Computed values

compound	space group	case	theory	remark	substitution energy [eV]
2H-copper aluminum oxide	-	Co_Al defect, on 1 of 8 sublattice sites	DFT-r2SCAN	-	4.6
bismuth orthosilicate	I-43d, #220	Se_Si defect, on 1 of 6 sublattice sites	DFT-HSE06	doubtful: it includes the strain energy of another functional's geometry	8.3
TiMnCoPt	F-43m, #216	Nb_Ti defect, on 1 of 8 sublattice sites	DFT-r2SCAN	doubtful: it includes the strain energy of another functional's geometry	1.1
zinc-blende indium antimonide	F-43m, #216	Al_In defect, on 1 of 16 sublattice sites	MS-PBEl	-	-0.1
TiNb2Si2	P4/mbm	In substituting for Si, 1 in 12	DFT-r2SCAN	-	2.6
L12 MnNi3	Pm-3m, #221	Cd_Mn defect, on 1 of 8 sublattice sites	SevenNet-0 (machine-learned potential)	-	0.9
TaWSe2Te2	P3m1	Cl substituting for Se (site 2 of 4), 1 in 12	optB88-vdW	doubtful: it includes the strain energy of another functional's geometry	-0.8
MgYPd2	P4/mmm, #123	Pb_Mg defect, on 1 of 8 sublattice sites	DFT-PBEsol	-	0.8
CaAu6Ge2	P4/mmm, #123	Pd_Au defect (12-fold site), on 1 of 24 sublattice sites	DFT-PBEsol	doubtful	-0.2
Ag5Al3	R3m, #160	In_Ag defect (site 4 of 5), on 1 of 20 sublattice sites	MS1	doubtful: it includes the strain energy of another functional's geometry	0.1
HfWSi	Pnma, #62	C_Si defect, on 1 of 8 sublattice sites	AM05	doubtful: it includes the strain energy of another functional's geometry	2.3
K2CuBr3	Pnma, #62	I_Br defect (site 1 of 3), on 1 of 24 sublattice sites	SCAN+rVV10	doubtful: it includes the strain energy of another functional's geometry	0.6
Rb2LiCdF6	Fm-3m, #225	K_Li defect, on 1 of 4 sublattice sites	DFT-r2SCAN	doubtful	1.5
NiGaSn	F-43m	Ge substituting for Ga, 1 in 8	DFT-HSE06	-	0.5
SrScP	P4/nmm, #129	Cl_P defect, on 1 of 8 sublattice sites	DFT-r2SCAN	-	0.7
La4GeBiTe2	P2/m, #10	Sb_Bi defect, on 1 of 4 sublattice sites	DFT (LDA)	doubtful: it includes the strain energy of another functional's geometry	-0.4